Q: What does PBEsol give for tetragonal palladium difluoride(001) surface (thickness t = 6.9 Å)?
A: The density of states within about 0.2 eV of the Fermi level is 0.866 states/eV per atom.

Task: estimate the v2-sregTM result for TaIrSi(110) surface [Pnma, #62] (thickness t = 9.7 Å).
Answer: density of states within about 0.2 eV of the Fermi level 0.575 states/eV per atom

Task: estimate the PBEsol result for YRh2Bi2 [Pmmn].
Answer: density of states within about 0.2 eV of the Fermi level 0.593 states/eV per atom

Task: estimate the HSE06 result for Ca6PtAg [Amm2, #38].
Answer: density of states within about 0.2 eV of the Fermi level 0.602 states/eV per atom

Q: What does PBEsol give for LaPdGa2Si [I4mm, #107]?
A: The density of states within about 0.2 eV of the Fermi level is 0.329 states/eV per atom, the shear modulus (Hill average) is 46.51 GPa, the Young's modulus (Hill average) is 120.6 GPa, the elastic constant C11 is 143.4 GPa, the elastic constant C12 is 71.48 GPa and the elastic constant C13 is 77.92 GPa.

Task: estimate the PBEsol result for Ni4AgIn [Cmmm, #65].
Answer: density of states within about 0.2 eV of the Fermi level 1.273 states/eV per atom, shear modulus (Hill average) 56.77 GPa, Young's modulus (Hill average) 153.4 GPa, Poisson's ratio (Hill average) 0.351, longitudinal speed of sound in a polycrystal 5.001 km/s and transverse speed of sound in a polycrystal 2.398 km/s

Task: estimate the r2SCAN+rVV10 result for ZnV2Ga4 [I4/mmm].
Answer: density of states within about 0.2 eV of the Fermi level 0.425 states/eV per atom

Q: What does rev-vdW-DF2 give for tungsten(IV) selenide (WSe2) [R-3m, #166]?
A: The density of states within about 0.2 eV of the Fermi level is 0.347 states/eV per atom.

Task: estimate the r2SCAN result for Nb3CrAl2B2 [P3m1] (on the lattice of Nb3CrAl2C2).
Answer: density of states within about 0.2 eV of the Fermi level 0.450 states/eV per atom, shear modulus (Hill average) 121.7 GPa, Young's modulus (Hill average) 303.1 GPa, elastic constant C11 343.6 GPa, elastic constant C12 117.3 GPa and elastic constant C13 139.7 GPa

Q: What does PBEsol give for Sr2AgAuBi2 [P-4m2, #115] (ε_[100] = -2%, uniaxial)?
A: The density of states within about 0.2 eV of the Fermi level is 0.091 states/eV per atom, the energy relative to the unstrained cell is 2.039 meV/atom and the uniaxial stress, positive in tension is -1.113 GPa.

Task: estimate the PBEsol result for ZrTaNb6 [Amm2, #38] (+3.6% [001]/[010] shear strain).
Answer: density of states within about 0.2 eV of the Fermi level 1.536 states/eV per atom, energy relative to the unstrained cell 0.818 meV/atom and shear stress 0.507 GPa

Q: What does PBEsol+SOC give for TaV2MoSe6 [R3] (at 5 GPa) (remark: doubtful)?
A: The density of states within about 0.2 eV of the Fermi level is 0.580 states/eV per atom, the largest spin moment on one atom is 1.704 μB and the largest orbital moment on one atom, in size is 0.017 μB.